Calculations on ZnAl2GeO6 in R3 with r²SCAN yield a volume of the unit cell (hexagonal axes) of 273.4 Å³, a number of formula units Z of 3 and a volume per atom of 9.113 Å³.

With MACE-MPA-0+D3(BJ) (machine-learned potential), we obtain for Sn3Se2S4 in Cm a volume of the unit cell of 838.8 Å³ and a number of atoms in the cell of 36.

Calculations on Pb3ZnS4 in P4/mmm with PET-OMat-S (machine-learned potential) yield a volume of the unit cell (8 atoms) of 201.4 Å³.

With HSE06, we obtain for triclinic BiSbClF7 in #2 a volume of the unit cell of 471.6 Å³ and a number of atoms in the cell of 20.

With MS-B86bl, we obtain for monoclinic Ti2Mg in #12 a volume of the unit cell of 114.6 Å³ and a number of formula units Z of 2.

Calculations on NiPd3 in I4/mmm with r²SCAN yield a volume of the unit cell of 225.8 Å³ and a number of atoms in the cell of 16.

Calculations on Y4Al2O in I4/mmm with MACE-MPA-0 (machine-learned potential) yield a volume of the unit cell of 339.0 Å³ and a number of formula units Z of 2.

With PET-MAD-S 1.6 (machine-learned potential), we obtain for trigonal Zr3CN2 in #164 a volume of the unit cell (6 atoms) of 74.89 Å³.